LaSrAsSe [R3m], F<sub>Se</sub>, growth conditions giving the lowest defect formation energy | r²SCAN+rVV10 with HSE06 band edges | energy of defect formation with the Fermi level at the gap centre: 0.15 eV
BaMgAsF [P4/nmm], Ba vacancy, in the growth that favours it most | r²SCAN with HSE06 band edges (remark: further charges may be stable) | energy of defect formation with the Fermi level at the gap centre: 2.30 eV
CdCu<sub>2</sub>SiSe<sub>2</sub>S<sub>2</sub> [C2], Mg<sub>Cu</sub>, growth conditions giving the lowest defect formation energy | r²SCAN with HSE06 band edges | energy of defect formation with the Fermi level at the gap centre: 0.82 eV
K<sub>2</sub>SnN<sub>6</sub>H<sub>12</sub> [R-3], V<sub>N</sub>, host decomposition products as atomic reservoirs | r²SCAN with HSE06 band edges (remark: further charges may be stable) | energy of defect formation with the Fermi level at the gap centre: 0.59 eV
Li<sub>4</sub>SeO<sub>5</sub> [C2/c], N<sub>O</sub>, Wyckoff 4e, fractional coordinates (0, 0.37, 0.25), defect formation energy minimized over allowed chemical potentials | r²SCAN with HSE06 band edges | energy of defect formation with the Fermi level at the gap centre: 4.28 eV
Mg<sub>2</sub>SrS<sub>3</sub> [P-3m1], Li<sub>Sr</sub>, growth conditions giving the lowest defect formation energy | r²SCAN with HSE06 band edges | energy of defect formation with the Fermi level at the gap centre: -0.72 eV
SnCd<sub>2</sub>GeP<sub>4</sub> [I-4], Er<sub>Cd</sub>, 2c site (0, 0.5, 0.25), most favorable growth conditions for this defect | r²SCAN with HSE06 band edges | energy of defect formation with the Fermi level at the gap centre: 1.44 eV
HgCu<sub>2</sub>GeSeS<sub>3</sub> [Cm], N<sub>S</sub>, Wyckoff site 2a, (x, y, z) = (0.89, 0, 0.75), atomic chemical potentials minimizing the defect formation energy | r²SCAN with HSE06 band edges | energy of defect formation with the Fermi level at the gap centre: 2.75 eV
Sr3Te2S [I4/mmm], N on S's site, in the growth that favours it most | r²SCAN+rVV10 with HSE06 band edges | energy of defect formation with the Fermi level at the gap centre: 1.66 eV
Ca<sub>3</sub>BN<sub>3</sub> [P4/mmm], Fe<sub>Ca</sub>, Wyckoff site 1a, (x, y, z) = (0, 0, 0), atomic chemical potentials minimizing the defect formation energy | r²SCAN with HSE06 band edges | energy of defect formation with the Fermi level at the gap centre: 2.01 eV
Zn<sub>3</sub>TeS<sub>2</sub> [Cc], F<sub>S</sub>, Wyckoff site 4a, (x, y, z) = (0.4, 0.26, 0.64), atomic chemical potentials minimizing the defect formation energy | r²SCAN with HSE06 band edges (remark: further charges may be stable) | energy of defect formation with the Fermi level at the gap centre: 1.10 eV
SnLa<sub>2</sub>S<sub>5</sub> [Pbam], V<sub>S</sub>, 4g (0.19, 0.07, 0), in the defect's most favourable growth limit | r²SCAN with HSE06 band edges (remark: further charges may be stable) | energy of defect formation with the Fermi level at the gap centre: 0.01 eV